compound, space group, method, result
B1 lithium chloride, -, SevenNet-0+D3(BJ) (machine-learned potential), unit cell volume 129.0 Å³; number of atoms in the cell 8
Ta2Zn, Fmmm, SG4, unit cell volume (12 atoms) 198.6 Å³
ZnNa₆Sb₂, C2/m, optB88-vdW, unit cell volume (Z = 2) 508.0 Å³
Cu₃Ti₂, P4/nmm, DFT (PBEsol), unit cell volume (10 atoms) 133.0 Å³; volume per atom 13.30 Å³
AlInMgO₄, R3m, PET-OMat-S (machine-learned potential), unit cell volume (hexagonal axes) 242.1 Å³; number of atoms in the cell 21
plumbous oxide (PbO), P4/ncc, HSE06+D3, unit cell volume (80 atoms) 1658 Å³
Sr3CdMn4O8, Pmmm, PBE+U, unit cell volume 228.6 Å³; number of atoms in the cell 16
C₁₆H₉ClF₃N₃O₂, Pc, r²SCAN+rVV10, unit cell volume (Z = 2) 729.6 Å³
Mg2Zn3S3Te2, R3m, MACE-MPA-0 (machine-learned potential), unit cell volume (hexagonal axes) 757.7 Å³; number of formula units Z 3; volume per atom 25.26 Å³
MgZrGe, Pnma, r2SCAN meta-GGA, unit cell volume (Z = 4) 227.4 Å³; volume per atom 18.95 Å³
rock salt titanium(IV) carbide, Fm3̄m, revPBE, unit cell volume 82.63 Å³; number of atoms in the cell 8
AuPd₂Ca₄, R3̄m, r²SCAN+SOC, unit cell volume (hexagonal axes) 529.5 Å³; number of atoms in the cell 21
Y₂MgSiN₄, I4̄2m, MACE-MPA-0 (machine-learned potential), unit cell volume 232.2 Å³; number of formula units Z 2; volume per atom 14.51 Å³
Sr2H2BrI, P4mm, r2SCAN meta-GGA, unit cell volume 146.0 Å³; number of formula units Z 1
In₈IrCo₃, P422, DFT (PBEsol), unit cell volume 222.9 Å³; number of atoms in the cell 12; volume per atom 18.58 Å³
Mn₃Tl₂Se₄, C2/m, r2SCAN meta-GGA, unit cell volume (36 atoms) 942.5 Å³
SrCs₂Br₂Cl₂, I4/mmm, r²SCAN+rVV10, unit cell volume (Z = 2) 562.7 Å³
GaAgTi, P6₃/mmc, MACE-MPA-0 (machine-learned potential), unit cell volume 98.66 Å³; number of atoms in the cell 6
MnCaH₃, Pm3̄m, r2SCAN meta-GGA, unit cell volume (Z = 1) 49.10 Å³; volume per atom 9.820 Å³
Heusler SnTiNi₂, -, DFT (PBE), unit cell volume 229.8 Å³; number of formula units Z 4
MnCu₃Te₄, P4̄3m, r2SCAN meta-GGA, unit cell volume (Z = 1) 199.0 Å³; volume per atom 24.87 Å³
tetragonal AgCsCl₂, -, DFT (PBEsol), unit cell volume (8 atoms) 240.2 Å³; volume per atom 30.03 Å³
Cs7AgPb8, Pa-3, r²SCAN+rVV10, unit cell volume 3011 Å³; number of formula units Z 4
AuKS₂, C2/c, HSEsol, unit cell volume 441.4 Å³; number of formula units Z 4
LaZnGeI, R-3m, PET-OMat-S+D3(BJ) (machine-learned potential), "unit cell volume (hexagonal axes, 24 atoms) 683.9 Å³"
Ag₈Sc, I4/mmm, DFT (PBEsol), unit cell volume 307.5 Å³; number of formula units Z 2
SnGe4Se2Te3, R3m, r2SCAN meta-GGA, unit cell volume (hexagonal axes) 814.3 Å³; number of atoms in the cell 30
SrAl2P2, P63/mmc, LAK, unit cell volume (Z = 2) 231.3 Å³
CdZn3Se2Te2, Cm, PET-MAD-S 1.6+D3(BJ) (machine-learned potential), unit cell volume 425.8 Å³; number of atoms in the cell 16
ZnSc2Se4, R3m, rev-vdW-DF2, "unit cell volume (hexagonal axes, Z = 3) 532.4 Å³"
K2SnO3, Cmcm, r2SCAN meta-GGA, unit cell volume 421.2 Å³; number of atoms in the cell 24
V₇TiO₁₆, Pm, r2SCAN meta-GGA, unit cell volume 273.4 Å³; number of formula units Z 1; volume per atom 11.39 Å³